Computed values

- Cs4F3Br (Pmmm): HSE06 unit cell volume (Z = 1) 272.3 Å³
- potassium vanadium bromide KVBr6 (F-43m): r2SCAN unit cell volume 1082 Å³, number of formula units Z 4, volume per atom 33.83 Å³
- SbSe (Imm2): r2SCAN+D3(BJ) unit cell volume 233.0 Å³, number of atoms in the cell 8, volume per atom 29.13 Å³
- aluminum carbide Al2C (P63/mmc): HSE06+D3(BJ) unit cell volume (Z = 2) 75.86 Å³
- tantalum arsenide TaAs (Fm-3m): PBEsol unit cell volume (8 atoms) 141.0 Å³
- Mn4NiC2As (P-6m2): r2SCAN+rVV10 unit cell volume (Z = 1) 87.62 Å³, volume per atom 10.95 Å³
- Rh6AuGe3As (P-6m2): r2SCAN unit cell volume 164.9 Å³, number of atoms in the cell 11
- calcium iridium cobalt silicide CaIrCoSi2 (I-4m2): LAK unit cell volume (10 atoms) 160.1 Å³, volume per atom 16.01 Å³